Simulation summary

Calculations on orthorhombic lanthanum indate in No. 62 with r²SCAN yield a root mean square displacement (RMSD) of O along the crystallographic a axis at 298 K of 0.089 Å, an rms vibrational amplitude of O in the b direction at 298 K of 0.095 Å and a root-mean-square displacement of oxygen along the c axis at 298 K of 0.089 Å.
With r²SCAN, we obtain for Ga2NaCsH8 in No. 148 a root-mean-square displacement of cesium along the c axis at 298 K of 0.206 Å, an rms thermal displacement of Cs atoms normal to the c axis at 298 K of 0.183 Å, a root-mean-square displacement of sodium along the c axis at 298 K of 0.194 Å, an rms thermal displacement of Na atoms normal to the c axis at 298 K of 0.208 Å, a root-mean-square displacement of gallium along the c axis at 298 K of 0.192 Å and an rms thermal displacement of Ga atoms normal to the c axis at 298 K of 0.182 Å.
With r²SCAN, we obtain for indium(III) phosphate in No. 62 a root mean square displacement (RMSD) of In along the crystallographic a axis at 298 K of 0.083 Å, an rms vibrational amplitude of In in the b direction at 298 K of 0.066 Å, a root-mean-square displacement of indium along the c axis at 298 K of 0.085 Å, a root mean square displacement (RMSD) of P along the crystallographic a axis at 298 K of 0.063 Å, an rms vibrational amplitude of P in the b direction at 298 K of 0.070 Å and a root-mean-square displacement of phosphorus along the c axis at 298 K of 0.066 Å.
With r2SCAN+rVV10, we obtain for NpBr3 in P63/m a root-mean-square displacement of neptunium along the c axis at 298 K of 0.090 Å, an rms thermal displacement of Np atoms normal to the c axis at 298 K of 0.107 Å, a root-mean-square displacement of bromine along the c axis at 298 K of 0.109 Å and an rms thermal displacement of Br atoms normal to the c axis at 298 K of 0.111 Å.
Calculations on barium metasilicate in No. 15 with r²SCAN yield a root mean square displacement (RMSD) of O along the crystallographic a axis at 298 K of 0.101 Å, an rms vibrational amplitude of O in the b direction at 298 K of 0.102 Å and a root-mean-square displacement of oxygen along the c axis at 298 K of 0.097 Å.
Calculations on MnSc2TeO8 in Cmmm with r2SCAN+U yield a root mean square displacement (RMSD) of Mn along the crystallographic a axis at 298 K of 0.053 Å, an rms vibrational amplitude of Mn in the b direction at 298 K of 0.060 Å, a root-mean-square displacement of manganese along the c axis at 298 K of 0.051 Å, a root mean square displacement (RMSD) of Sc along the crystallographic a axis at 298 K of 0.066 Å, an rms vibrational amplitude of Sc in the b direction at 298 K of 0.073 Å and a root-mean-square displacement of scandium along the c axis at 298 K of 0.053 Å.
Calculations on PaS2I in No. 59 with r2SCAN+rVV10 yield a root mean square displacement (RMSD) of I along the crystallographic a axis at 298 K of 0.140 Å, an rms vibrational amplitude of I in the b direction at 298 K of 0.150 Å and a root-mean-square displacement of iodine along the c axis at 298 K of 0.104 Å.
With r2SCAN+U, we obtain for chromium metaphosphate in No. 14 a root mean square displacement (RMSD) of Cr along the crystallographic a axis at 298 K of 0.067 Å, an rms vibrational amplitude of Cr in the b direction at 298 K of 0.072 Å, a root-mean-square displacement of chromium along the c axis at 298 K of 0.068 Å, a root mean square displacement (RMSD) of P along the crystallographic a axis at 298 K of 0.082 Å, an rms vibrational amplitude of P in the b direction at 298 K of 0.078 Å and a root-mean-square displacement of phosphorus along the c axis at 298 K of 0.076 Å.